First-principles data

According to r²SCAN+rVV10, ZrSnTe4 in Cmc2_1 has an in-plane conduction-band effective mass of 0.41 m0, a DOS effective mass m_d* of the conduction band of 0.78 m0, an electron effective density of states (Nc) at 300 K of 1.7e+19 cm⁻³, an energy separation between the two lowest conduction bands of 0.00 eV, an effective hole mass of 0.44 m0 and an in-plane m_h* of 0.36 m0.
At the r²SCAN level, a Sr3ZnRhO6(11-20) slab in R-3c (terminated by 2 Sr over 2 O) shows a work function Φ of 2.55 eV.
According to r²SCAN, Ti2Co3In in P4/mmm has a formation energy per atom of -0.29 eV atom⁻¹.
At the r²SCAN level, BaAgAuZn2 in Imm2 shows an ε′(633 nm) of -13 and a dielectric loss factor ε″ at 633 nm wavelength of 12.
At the PBEsol level, La5InSe4 in I4/m (+2% uniaxial strain along [110]) shows a volume per atom of 28.8 Å^3/atom.
According to r²SCAN, Au3TaSe4 in P-43m has a C44 of 13.25 GPa, a VRH Poisson's ratio of 0.286, a polycrystalline P-wave velocity of 2.610 km s⁻¹, a transverse elastic wave velocity in the polycrystal of 1.429 km s⁻¹ and an elastic-constant Debye temperature T_D of 156.0 K.
According to r²SCAN with HSE06 band edges, lithium on the cadmium site (Li_{Cd}) in BiCdS2Br in C2/m (Wyckoff position 2c at (0, 0, 0.5), growth conditions giving the defect its lowest formation energy) (remark: further charges may be stable) has a formation energy at the VBM for charge state -1 of 1.64 eV.
At the r²SCAN+U level, tetragonal scheelite BiVO4 in I41/a shows a formation energy per atom of -2.04 eV atom⁻¹.
According to r²SCAN, LiZn4As3 in R-3m has an energy above hull (E_hull) of 29 meV/atom, an E_coh per atom of 2.35 eV atom⁻¹ and a theoretical density of 5.38 g/cm3.
According to r²SCAN, CdSe in Pm-3n has a net magnetization of 0.00 μ_B/atom.
According to PBEsol, Cs2Mg2Si2O7 in P-31m has a static dielectric constant κ of 10.6.
At the r²SCAN+U level, a neutral iron-site vacancy (V_{Fe}) in FeAsO4 in P-1 (Fe-rich) shows a formation enthalpy of 8.79 eV.
At the r²SCAN level, an ordered Mg0.5Hg0.5S(101) slab in I-42d shows a specific surface energy of 0.54 J m-2.
According to SCAN+rVV10, PoSe3 in Im-3m (remark: doubtful: it includes the strain energy of another functional's geometry) has a formation energy per atom of 0.15 eV atom⁻¹.
According to r²SCAN+rVV10, AuSb2S2 in P21/m has a ρλ product along the least favorable axis of 496 ×10⁻¹⁶ Ω m².
According to r²SCAN+rVV10, RbKCd2P2 in P-3m1 (at a temperature of 300 K) has a lattice heat conductivity of 2.1 W/mK, a lattice contribution to thermal conductivity in the isotopically pure limit of 2.1 W/mK, a phonon thermal conductivity κ_ph in grains of size 100 nm of 1.7 W/mK, a lattice thermal diffusivity of 1.5 mm²/s, an isochoric volumetric heat capacity of 1.40 MJ/(m³ K) and a C_v-weighted anharmonic phonon linewidth as % of frequency of 1.9.